Computed values

DFT (r2SCAN) run on Y7V8O24 (#1) (remark: the magnetic order is undecided) finished: max. atomic moment = 1.38 μB, magnetization = 0.03 T, E(lowest non-FM order) − E(FM) = -3 meV per magnetic atom
r²SCAN+rVV10 run on Rb2EuBr4 (#55) finished: E above hull = 17 meV/atom, cohesive energy Ec = 3.56 eV atom⁻¹, ρ = 4.02 g/cm3
DFT (r2SCAN) run on Y2Pd2In (#127), (100) facet, terminated by a half layer of In over Pd finished: outward shift δz of outer In atoms with respect to mid-slab = -0.28 Å
r²SCAN+rVV10 run on W2TeSe3 (#156) finished: bulk elastic modulus = 50 GPa
DD-RSH-CAM run on alpha-ZnP2O6, C-for-O substitution, Wyckoff site 8f, x = 0.15, y = 0.26, z = 0.19 finished: E(2+/4+) - E_VBM = 3.39 eV, E_CBM - E(2+/4+) = 6.38 eV, E(1+/2+) - E_VBM = 3.54 eV, E_CBM - E(1+/2+) = 6.23 eV, E(2-/1-) - E_VBM = 5.84 eV, E_CBM - E(2-/1-) = 3.93 eV
DFT-PBEsol run on Rb2ZnO2 (#72) finished: modulus of rigidity (Hill average) = 10.98 GPa, VRH Young's modulus = 30.25 GPa, ν_VRH = 0.378, isotropic aggregate VP = 3.405 km s⁻¹, transverse elastic wave velocity in the polycrystal = 1.510 km s⁻¹
r²SCAN+rVV10 run on Al(100)/PtTe(0001) finished: work of separation W_sep = 0.811 J/m^2, smallest cross-interface atomic separation = 2.76 Å, Φ(Al) − Φ(PtTe) = -0.361 eV
DFT (r2SCAN) run on Ca2Pt3ZnSi4 (#115) finished: energy below which phonons contribute half of the electrical resistivity at 77 K = 8.1 meV
DFT (r2SCAN) run on Na2Cu(OH)4 (#33) finished: spontaneous polarization = 0.5 μC/cm2, upper bound on the polarization switching barrier = 12.4 meV/atom, polar double-well depth (upper bound) = 12.4 meV/atom, total-energy difference E(nonpolar reference) − E(polar) = 12.4 meV/atom
MACE-MPA-0 (machine-learned potential) run on Co4GeSi (#123) finished: lowest zone-center optical phonon frequency (negative if imaginary) = 113.6 cm⁻¹
r²SCAN+U run on WOF3 (#19), (101) facet, terminated by F over a half layer of F, F, F and W, from the bulk band edges finished: surface ionization energy = 8.12 eV
OFR2 run on PaFeCo4 (#187) finished: ρ = 10.99 g/cm3, DOS at EF = 1.18 per eV per atom
DFT (r2SCAN) run on Ca2PaScP4 (P2/m) finished: density of states effective mass for electrons = 0.55 m_e, electron effective density of states (Nc) at 300 K = 1e+19 per cm³, CB1–CB2 separation = 0.63 eV, effective hole mass = 0.70 m_e, density-of-states mass md* for holes = 1.6 m_e, effective density of states for holes at T = 300 K = 5.2e+19 per cm³
DFT-PBEsol run on CdZnSe2 (#31) finished: E_f = -0.60 eV atom⁻¹
DFT-PBEsol run on CaCu4P2 (#166), same cell size and shape as CaCu4As2 finished: lowest zone-center optical phonon frequency (negative if imaginary) = 41.91 cm⁻¹
DFT (r2SCAN) run on LaAuOTe (#67) finished: highest polar longitudinal optical phonon frequency = 496 cm⁻¹
r²SCAN+rVV10 run on La2AsP (R-3m) finished: shear modulus G = 47 GPa, E = 116 GPa
DFT (r2SCAN) run on Cs2Nb4O11 (Imma) finished: calculated energy band gap = 3.58 eV [measured: Cs2Nb4O11 (pyrochlore-like): band gap = 3.7 eV]
GFN1-xTB (tight binding) run on AlB4P3As2 (#160) finished: C13 = 54.84 GPa, C33 = 297.1 GPa, C44 = 56.83 GPa, ν_VRH = 0.237, calculated Vickers hardness (empirical relation) = 12.21 GPa, isotropic aggregate VP = 7.982 km s⁻¹
r²SCAN+U run on TlHg2UBr6 (#225) finished: E above hull = 180 meV/atom, ρ = 5.23 g/cm3
DFT (r2SCAN) run on Mn3Si4 (#139) finished: DOS at EF = 0.40 per eV per atom
DFT (LDA) run on RhNiCuGa (#216) finished: mean density of states in a window of roughly ±0.2 eV centred on EF = 0.345 states/eV per atom, mean Fermi velocity ⟨vF⟩ = 5.081 10⁵ m/s
DFT-PBEsol run on HfFeZn2Ag2 (#44), periodic 1/1 multilayer finished: net magnetic moment μ = 0.29 μB/atom
DFT (r2SCAN) run on Ag8Ga (#139) finished: bulk elastic modulus = 102 GPa
DFT (r2SCAN) run on Hf2SnC (R-3m) finished: calculated band gap in the presence of spin-orbit coupling = 0.00 eV
r²SCAN with spin–orbit coupling run on Hf2VZn (#123) finished: V orbital moment for magnetization along the c axis = -0.130 μB
r²SCAN with HSE06 band edges run on GaAl7N8 (#8), N-on-Ga antisite defect, Δμ at the growth limit of lowest defect ΔHf finished: E_form (EF at midgap) = 9.21 eV
rVV10 run on SrOCl (#12) (remark: doubtful) finished: me* = 1.28 m_e
r²SCAN+rVV10 run on PtTe (#166) finished: F_vib(50 K) = 21 meV/atom, F_vib(100 K) = 15 meV/atom, F_vib(200 K) = -12 meV/atom, F_vib(298 K) = -50 meV/atom, F_vib(600 K) = -211 meV/atom, F_vib(1000 K) = -484 meV/atom
hybrid DFT (HSE06) run on Rb2KInSb2 (#72) finished: calculated direct gap Eg^dir = 1.40 eV, calculated band gap in the presence of spin-orbit coupling = 1.24 eV, calculated lowest direct bandgap including spin-orbit interaction = 1.24 eV
the study of a defect (r²SCAN+rVV10, against HSE06's band edges) run on Cs4Te3Se (#65), H interstitial finished: formation energy of H_i⁺ at the VBM = 1.07 eV, defect formation energy at mid-gap under the most favorable growth conditions = 0.54 eV
PBEsol+DMFT run on Sr2Ru2O7 (#141), N-for-O substitution (next to 4 Sr), 1 out of 28 finished: largest local d moment surviving at long times in the paramagnet = 1.719 μB, max. instantaneous d moment = 2.266 μB